Calculated properties

When NbTaC (P3̄m1) ((2+2) SL) is calculated with r²SCAN, the atomic volume is 14.0 Å^3/atom.
We ran HSE on CdHgTe2 (P-4m2) (at 4 GPa) and found that its calculated direct gap E_g,dir is 0.875 eV.
We ran r2SCAN, from the optical spectrum on NiPt₂Si (I4/mcm) and found that its free-carrier plasma energy is 1.65 eV.
We ran DD-r2SCANH with spin-orbit coupling on SrCsH₃ (Pm3̄m) and found that its lowest direct band-to-band transition energy minus band gap in DD-r2SCANH is 0.00 eV.
We ran r²SCAN on BeHf₅Ge₃ (P6₃/mcm) and found that its total magnetic moment per atom is 0.00 μ_B/atom.
When ordered Sn₀.₅Ge₀.₅ (P3̄m1) is calculated with GGA-PBEsol, the bulk modulus B_0 is 49 GPa.
We ran r2SCAN+rVV10 on Ge2TeSe (R3m) and found that its formation energy from the elements is -0.10 eV atom⁻¹.
We ran r²SCAN on Na₂S₄O₆·2H₂O (C2) and found that its density is 2.12 g/cm^3, its energy relative to the most stable decomposition products is 40 meV atom⁻¹ and its cohesion energy is 3.85 eV atom⁻¹.